{"formula": "In (face-centered tetragonal)", "source": "experimental", "Sommerfeld coefficient [mJ/(mol K²)]": 1.7}
{"formula": "HfZn2 (Fd-3m, MgCu2 type)", "source": "experimental", "Sommerfeld coefficient [mJ/(mol K²)]": 19.8}
{"formula": "YBa2(Cu0.91Fe0.09)3O7.1 (powder, tetragonal, linear term in superconducting sample)", "source": "experimental", "Sommerfeld coefficient [mJ/(mol K²)]": 73}
{"formula": "LaBe13", "source": "experimental", "Sommerfeld coefficient [mJ/(mol K²)]": 7.8}
{"formula": "CeIrSi3 (approximate value)", "source": "experimental", "Sommerfeld coefficient [mJ/(mol K²)]": 120}
{"formula": "Al (low temperature)", "source": "experimental", "Sommerfeld coefficient [mJ/(mol K²)]": 1.35}
{"formula": "Co", "source": "experimental", "Sommerfeld coefficient [mJ/(mol K²)]": 4.5}
{"formula": "Ag", "source": "experimental", "Sommerfeld coefficient [mJ/(mol K²)]": 0.646}